DFT results

Task: estimate the r²SCAN result for Al$_{4}$PdIr$_{3}$ (P4/mmm, tetragonal).
Answer: spectral extent of optical hyperbolicity 0.00 eV and interband ε$_{2}$ averaged over 800–2500 nm 33

Task: estimate the r2SCAN+rVV10 result for ordered Hg$_{0.5}$Zn$_{0.5}$BeTe$_{2}$ (P-4m2, tetragonal).
Answer: calculated band gap 1.24 eV

Q: What does r2SCAN+rVV10 give for UPb$_{3}$Tl$_{2}$Se$_{6}$ (C2/m, monoclinic)?
A: The mean Tl Bader volume is 29.4 Å³, the mean Pb Bader volume is 27.1 Å³, the mean U Bader volume is 21.5 Å³ and the mean Se Bader volume is 32.7 Å³.

Q: What does r²SCAN give for WHo$_{6}$O$_{12}$ (R-3, rhombohedral)?
A: The κ$_{ph}$,a (300 K, r2SCAN BTE) is 3.78 W m-1 K-1, the κ$_{L}$ along b at 300 K (r2SCAN, phonon BTE) is 3.78 W m-1 K-1, the c-axis κ$_{lat}$ at 300 K from first-principles Boltzmann transport (r²SCAN) is 4.90 W m-1 K-1, the phonon MFP at 50% of cumulative κ$_{L}$ at 300 K from the Boltzmann transport equation with r2SCAN is 46.4 nm, the isotopically pure average lattice thermal conductivity at 300 K (r2SCAN, BTE) is 4.16 W m-1 K-1 and the 4ph scattering rate Γ$_{4ph}$ normalised by the total rate for heat-carrying modes at 300 K (BTE with r2SCAN force constants) is 11.4 %.

Task: estimate the GGA-PBEsol result for CaBa$_{2}$F$_{6}$ (Immm, orthorhombic).
Answer: low-frequency dielectric constant 10.1

Q: What does r²SCAN give for Ba2BiV2O7(PO4) (P21/c)?
A: The vanadium 3d occupation number per atom is 3.0, the DOS-weighted average of E − E$_{VBM}$ over occupied V 3d states is -3.07 eV, the phosphorus 3p occupation number per atom is 1.1, the DOS-weighted average of E − E$_{VBM}$ over occupied P 3p states is -4.56 eV, the oxygen 2p occupation number per atom is 5.0 and the DOS-weighted average of E − E$_{VBM}$ over occupied O 2p states is -2.17 eV.

Q: What does r2SCAN+rVV10 give for Tl$_{2}$GeO$_{3}$ (Cmc2$_{1}$, orthorhombic)?
A: The root-mean-square displacement of thallium atoms along a at 298 K is 0.121 Å, the r.m.s. amplitude of vibration of thallium parallel to the b axis at 298 K is 0.143 Å, the √⟨u_c²⟩ of Tl at 298 K is 0.138 Å, the root-mean-square displacement of germanium atoms along a at 298 K is 0.109 Å, the r.m.s. amplitude of vibration of germanium parallel to the b axis at 298 K is 0.099 Å and the √⟨u_c²⟩ of Ge at 298 K is 0.086 Å.

Task: estimate the r2SCAN+rVV10 result for cubic Au(111) on hexagonal YCu$_{5}$(0001).
Answer: ideal work of separation (W$_{sep}$) 3.29 J/m^2, smallest cross-interface atomic separation 2.65 Å and contact potential across the interface 0.670 eV